orthorhombic TlZnPS$_4$ (I222) by r2SCAN+rVV10 → conventional cell volume 347.8 Å³, number of formula units Z 2, volume per atom 24.84 Å³
orthorhombic CsBa$_3$Ge$_4$ (Pmm2) by r²SCAN → unit-cell volume 278.4 Å³, number of formula units Z 1
SbBr4 (Cmmm) by r2SCAN+rVV10 → volume of the conventional unit cell 316.7 Å³, number of atoms in the cell 10
rhombohedral PdICl (R-3) by r2SCAN+rVV10 → cell volume V (hexagonal axes) 1513 Å³, number of formula units Z 18